[r2SCAN+SOC] Mg2BN2Br (space group C2/c), electrons: Seebeck coefficient at 900 K (doping 1e+18 per cm³) = -503 μV/K, Seebeck coefficient at 900 K (doping 1e+19 per cm³) = -307 μV/K, Seebeck coefficient at 900 K (doping 1e+20 per cm³) = -132 μV/K
[PBEsol] Zr2GaN (space group R-3m): elastic constant C33 = 234.6 GPa, elastic constant C44 = 92.53 GPa, Poisson's ratio (Hill average) = 0.271, longitudinal speed of sound in a polycrystal = 6.135 km/s, transverse speed of sound in a polycrystal = 3.440 km/s, elastic Debye temperature = 455.0 K
[r2SCAN+SOC] MnRh₂W (space group P4/mmm, #123): magnetic anisotropy constant = 2.25 MJ/m³, magnetic anisotropy energy = 0.79 meV per magnetic atom, magnetic hardness parameter = 3.13, bound on the energy product = 57 kJ/m³, spin magnetisation = 0.54 T
[r2SCAN+rVV10] Br₆K₂Ru (space group C2/m, #12): electron mass (at 15° from c) = 6.8 m_e, electron mass (along b) = 11 m_e, electron mass (at 15° from the normal to the bc plane) = 12 m_e
[r²SCAN] CuPt₂Y (space group P4/mmm, #123): shear modulus = 61.2 GPa, Young's modulus = 162 GPa, Poisson ratio = 0.33, density = 13.5 g/cm³, hydrostatic bulk modulus = 156 GPa, universal anisotropy index = 0.17
[PET-OMAD-S (machine-learned potential)] ZrIrSi (space group Pnma): bulk modulus = 193 GPa
[r2SCAN with HSE06 band edges] B-O₅Ta₂, C_O defect, Wyckoff site 8f, x = 0.11, y = 0.45, z = 0.97, optimal growth conditions for forming this defect: formation energy with Fermi level at valence band top (charge +4) = -7.78 eV, formation energy with Fermi level at valence band top (charge +3) = -4.56 eV, formation energy with Fermi level at valence band top (charge +2) = -1.88 eV, formation energy with Fermi level at valence band top (charge +1) = 1.35 eV, formation energy with Fermi level at valence band top (charge -1) = 7.94 eV, formation energy with Fermi level at valence band top (charge -2) = 11.09 eV
[LDA] Li₂ReS₃ (space group R3̄c, #167): calculated band gap = 0.0 eV
[r2SCAN+rVV10 shifted to the HSE06 gap] Lu(HSeO₃)(SeO₃)·2H₂O (space group P2₁2₁2₁, #19): onset of direct absorption at 1 per μm = 6.26 eV, calculated onset above band gap = 0.13 eV, onset of direct absorption at 10 per μm = 6.31 eV, direct absorption at 589 nm = 0.00 per μm, efficiency of an ideal solar cell 0.5 μm thick by direct absorption = 0.0 %
[r²SCAN] Mo2Al13 (space group P-1): interband ε2 (0.5 eV) = 43, interband ε2 (0.75 eV) = 38, interband ε2 (1 eV) = 32, interband ε2 (1.25 eV) = 34, interband ε2 (1.5 eV) = 35, interband ε2 (2 eV) = 35
[r²SCAN] C₂CoSc (space group P4/nmm, #129): mean Bader charge (Sc) = 1.74 e, mean Bader charge (Co) = 0.33 e, mean Bader charge (C) = -1.04 e
[r²SCAN] InLuO₃(011̄2) slab (space group R3̄, #148): surface energy = 1.3 J/m²